* Au2 Mg1 Pd3 (P-3m1): hybrid DFT (HSE06) elastic stiffness c33 263.3 GPa, elastic stiffness c44 32.90 GPa, Poisson's ratio (Voigt–Reuss–Hill average) 0.381, vL (polycrystal) 3.844 km/s, transverse acoustic velocity vT in polycrystalline form 1.688 km/s, Debye temperature from elastic wave velocities 224.6 K
* B6 La1 (Pm-3m): revPBE+D3 elastic stiffness c33 496 GPa, elastic stiffness c44 95.8 GPa, elastic stiffness c66 95.8 GPa [lab value: C44 90.1 GPa (single crystal, 300 K, sound velocity)]
* B1 C1 Mo2 (Cmcm): HSEsol elastic stiffness c33 658 GPa, elastic stiffness c44 201 GPa, elastic stiffness c66 212 GPa
* hexagonal CrH: r²SCANh elastic stiffness c33 175 GPa, elastic stiffness c44 78.0 GPa, elastic stiffness c66 84.1 GPa
* AlB2-type ScB2 (P6/mmm): B3LYP elastic stiffness c33 398 GPa, elastic stiffness c44 178 GPa, elastic stiffness c66 224 GPa
* ordered Cs₀.₂₅K₀.₂₅Rb₀.₅AgTe (I4mm): DFT-PBEsol elastic stiffness c33 28.44 GPa, elastic stiffness c44 7.22 GPa, Poisson's ratio (Voigt–Reuss–Hill average) 0.290, vL (polycrystal) 2.523 km/s, transverse acoustic velocity vT in polycrystalline form 1.371 km/s, Debye temperature from elastic wave velocities 144.1 K